First-principles data

AlTi₄N₃ (0001) with a TiSi₂ (010) [Cmcm] overlayer by r2SCAN+rVV10 → work of interfacial separation 5.13 J/m^2, closest atomic contact across the interface 2.58 Å, work function difference (TiSi₂ minus AlTi₄N₃) 0.38 eV
Y₂C₃N₆ [C2/m], -2.4% biaxial strain in the (001) plane by r2SCAN → maximum first-shell bond length around carbon 1.243 Å, lattice strain perpendicular to the (001) planes 0.892 %
Mg₂PbSnTe₄ [P2/m] by TASK → CBM effective mass 0.22 m_0
ZrRuIrAl [F-43m] by r2SCAN → cohesive energy with SOC 6.38 eV atom⁻¹
SrLaCo2N2 [P-4m2] by PET-OMat-S (machine-learned potential) → compression modulus 117 GPa
Ti₇Bi₂ [P-62m] by r2SCAN → principal EFG component Vzz at the Bi site 12.7 ×10²¹ V/m², EFG asymmetry parameter η at the Bi site 0.08, absolute value of eQV_zz/h at the bismuth nucleus 130 MHz, highest nuclear quadrupole resonance frequency of bismuth 21.6 MHz
Fe7Ir [P4/mmm], neutral Ir vacancy, Ir-rich by r2SCAN → E_f (unrelaxed) 3.52 eV, change in total magnetization -0.5 μB
Li2SrUCl8 [Cmmm] by r2SCAN+U shifted to the HSE06 gap → direct-transition absorption onset at α = 1 × 10⁴ cm⁻¹ 4.39 eV, theoretical offset of the absorption onset above the band gap 1.10 eV, direct-transition absorption onset at α = 10 × 10⁴ cm⁻¹ 4.94 eV, direct absorption coefficient at 589 nm 0.00 per μm, photovoltaic efficiency limit of a 0.5 μm film from direct optical transitions 0.2 %
C₇H₆N₂ [P2₁], at 2 GPa by rVV10 → CBM effective mass 2.67 m_0
Mg₁₄NiFeO₁₆ [Pmmm] by r2SCAN+U → pressure coefficient of the band gap dE_g/dP 5.6 meV/GPa, theoretical derivative of the band gap with respect to ln V -0.95 eV, logarithmic volume derivative of the magnetic moment 0.07, bulk modulus B 170 GPa
Pd₂CuSn [P4/mmm], neutral vacant Cu site, 32-atom cell, from the pure elements by SevenNet-0 (machine-learned potential) → energy of formation 0.18 eV
gamma-brass Au₅Cd₈ by r2SCAN, harmonic → highest Γ-point phonon frequency without LO-TO splitting (r2SCAN) 158 cm⁻¹, r2SCAN imaginary soft-mode frequency (most negative value, 0 if none) -23 cm⁻¹, lowest zone-centre optical mode frequency calculated with r2SCAN (negative if imaginary) -23 cm⁻¹, highest phonon frequency calculated with r2SCAN 165 cm⁻¹, lowest r2SCAN vibrational frequency among modes that double the unit cell (negative for an imaginary mode) -11 cm⁻¹
Y4PtS3 [Cmmm] by r2SCAN → average interband ε₂ between 800 and 2500 nm 23
Zr6RuZn5 [Cmmm] by r2SCAN → average interband ε₂ between 800 and 2500 nm 41
GaAl₃P₂Sb₂ [R3m], +2.4% shear strain between [11-20] and [1-100] by LDA → E_strain 1.327 meV/atom, shear stress component 0.811 GPa
CsNiPu₂S₄ [Cmcm] by r2SCAN → orbital-resolved DOS at EF for Ni 3d (eV⁻¹ per Ni atom) 1.15, orbital-resolved DOS at EF for Pu 6d (eV⁻¹ per Pu atom) 0.083, orbital-resolved DOS at EF for Pu 5f (eV⁻¹ per Pu atom) 0.51, orbital-resolved DOS at EF for S 3p (eV⁻¹ per S atom) 0.066
Na₃Ca₃InP₄ [P6₃mc] by r2SCAN → NLO coefficient d_powder 14.9 pm/V, largest second-harmonic generation d coefficient for all-parallel polarisations 17.0 pm/V, Miller coefficient 0.085 pm/V
Ti₂FePd₉ [P4/mmm] by r2SCAN → compression modulus 192 GPa
AsI₃ [P-31m] by r2SCAN+rVV10 → absolute value of eQV_zz/h at the iodine nucleus 879 MHz, highest nuclear quadrupole resonance frequency of iodine 264 MHz
K₇La₅H₂O₁₀ [P-3m1] by HSE06 → theoretical bandgap 4.72 eV
Cu₂BeSiTe₄ [I-42m], Cu-on-Be antisite, in the growth that favours it most by r2SCAN+rVV10 with HSE06 band edges → defect formation energy with EF halfway between the VBM and CBM -0.29 eV
Pb₀.₈₇₅Fe₀.₁₂₅S [Fm-3m], random alloy by r2SCAN+rVV10 → mixing enthalpy ΔH_mix 41.5 meV/atom, solid-solution interaction parameter W 0.758 eV per shared site, spin magnetisation per atom 0.00 Bohr magnetons per atom, density 7.19 g/cm^3, excess volume over the linear Vegard interpolation between end members 3.6 %
Y₆SeO₁₂ [R-3], La substituting for Y, in equilibrium with the phases into which the crystal would decompose by r2SCAN with HSE06 band edges (remark: further charges may be stable) → defect formation energy with EF halfway between the VBM and CBM 0.84 eV
C₁₂H₁₂Br₆N₆Re [P-1] by r2SCAN+rVV10 → total magnetic moment per atom 0.00 Bohr magnetons per atom